| crystal | space group | functional | result |
|---|---|---|---|
| CrRu5Si4 | P4/mmm | r2SCAN meta-GGA | states at the Fermi level per eV per atom of its element (Cr 3d) 0.81; states at the Fermi level per eV per atom of its element (Ru 4d) 0.27; states at the Fermi level per eV per atom of its element (Si 3p) 0.079 |
| Y6InSe3S2 | C2/m | r2SCAN meta-GGA | states at the Fermi level per eV per atom of its element (Y 4d) 0.69; states at the Fermi level per eV per atom of its element (In 5s) 0.006; states at the Fermi level per eV per atom of its element (In 5p) 0.39; states at the Fermi level per eV per atom of its element (Se 4p) 0.088; states at the Fermi level per eV per atom of its element (S 3p) 0.059 |
| Y7Pt2Bi2 | Imm2 | r2SCAN meta-GGA | states at the Fermi level per eV per atom of its element (Y 4d) 0.88; states at the Fermi level per eV per atom of its element (Pt 5d) 0.14; states at the Fermi level per eV per atom of its element (Bi 6s) 0.011; states at the Fermi level per eV per atom of its element (Bi 6p) 0.11 |
| Ti2NbNi2Zn2 | R-3m | r2SCAN meta-GGA | states at the Fermi level per eV per atom of its element (Ti 3d) 0.71; states at the Fermi level per eV per atom of its element (Nb 4d) 1.42; states at the Fermi level per eV per atom of its element (Ni 3d) 0.44; states at the Fermi level per eV per atom of its element (Zn 3d) 0.013 |